La2Si2TiZr [P-4m2] / r2SCAN meta-GGA / unit cell volume: 143.7 Å³ / number of formula units Z: 1
HfTe2 [P-3m1] / r2SCAN+rVV10 / unit-cell volume (Z = 1): 92.48 Å³
Au4Ho [P21/m] / DFT (PBE) / unit cell volume: 391.4 Å³ / number of atoms in the cell: 20
AgCrFO3 [C2/m] / HSE06+D3 / volume of the conventional unit cell (24 atoms): 371.9 Å³ / volume per atom: 15.49 Å³
SrNb2Se4 [Cmm2] / r2SCAN+rVV10 / unit cell volume: 665.8 Å³ / number of formula units Z: 4 / volume per atom: 23.78 Å³
Pt6Sc4TiV [C2/m] / DFT (PBEsol) / volume of the unit cell: 394.8 Å³ / number of formula units Z: 2
ErTl3 [Pm-3m] / DFT (PBE) / unit-cell volume: 108.0 Å³ / number of formula units Z: 1 / volume per atom: 27.01 Å³
SnSiGe2 [Fmm2] / MS2 / unit cell volume: 315.5 Å³ / number of formula units Z: 4
CaPdN [P4/mmm] / r2SCAN meta-GGA / volume of the unit cell (3 atoms): 48.79 Å³
Ge3Sn [P-4m2] / GFN1-xTB (tight binding) / unit cell volume: 104.3 Å³ / number of formula units Z: 1
AlInN2 [Cmmm] / r2SCAN meta-GGA / unit cell volume: 214.1 Å³ / number of formula units Z: 4
Na2BeNF [P63/mmc] / r2SCAN meta-GGA / volume of the unit cell (10 atoms): 105.2 Å³ / volume per atom: 10.52 Å³
ZrNb2CrC4 [R3m] / DFT (PBEsol) / conventional cell volume (hexagonal axes): 257.8 Å³ / number of atoms in the cell: 24
CoFe6Pt [P4/mmm] / EAM (force field) / unit-cell volume: 91.97 Å³ / number of atoms in the cell: 8
MoS2Se2W [Cm] / PET-OMat-S+D3(BJ) (machine-learned potential) / unit cell volume: 448.1 Å³ / number of atoms in the cell: 24
Mg2SSe5Zn4 [P1] / DFT (PBEsol) / conventional cell volume (Z = 1): 275.9 Å³ / volume per atom: 22.99 Å³
Lu4S4SeTe [C2/m] / r2SCAN meta-GGA / unit cell volume: 538.3 Å³ / number of formula units Z: 2
langbeinite-type Cr3Mg2O12Rb2 / r2SCAN+rVV10 / volume of the unit cell (76 atoms): 1109 Å³
I2S2Ta [P-1] / HSE06+D3 / unit cell volume (10 atoms): 267.0 Å³ / volume per atom: 26.70 Å³
Al2CuSc [Fm-3m] / r2SCAN meta-GGA / volume of the conventional unit cell (Z = 4): 254.4 Å³ / volume per atom: 15.90 Å³
Po2Th [P-3m1] / r2SCAN+rVV10 / unit cell volume (Z = 1): 126.2 Å³
CuPdScSn [F-43m] / TM / cell volume (16 atoms): 266.1 Å³
F6InTa [R-3] / DFT-LDA / unit cell volume (hexagonal axes, 24 atoms): 563.8 Å³ / volume per atom: 23.49 Å³
TeO3 [Pnnm] / optPBE-vdW / unit cell volume (16 atoms): 198.2 Å³
O3PbZr [Pbam] / r2SCAN meta-GGA / cell volume: 575.2 Å³ / number of formula units Z: 8
Ga2HgO4 [Fd-3m] / r2SCAN meta-GGA / cell volume: 656.9 Å³ / number of atoms in the cell: 56
GeSi3 [P3m1] / DFT (PBEsol) / volume of the unit cell: 249.0 Å³ / number of atoms in the cell: 12 / volume per atom: 20.75 Å³
FHfN [F-43m] / PET-MAD-S 1.6+D3(BJ) (machine-learned potential) / volume of the conventional unit cell: 134.6 Å³ / number of atoms in the cell: 12
Cl4Li2Ni [Cmmm] / PET-OMat-S (machine-learned potential) / unit cell volume: 265.4 Å³ / number of formula units Z: 2 / volume per atom: 18.95 Å³
Ca3Se4Sn [P4/mmm] / r2SCAN+rVV10 / unit cell volume: 209.6 Å³ / number of atoms in the cell: 8
As6Ca8Cd7Se6 [Cm] / r2SCAN meta-GGA / unit-cell volume: 1349 Å³ / number of atoms in the cell: 54 / volume per atom: 24.99 Å³
H3KZn [C2/c] / r2SCAN meta-GGA / cell volume V: 1038 Å³ / number of formula units Z: 12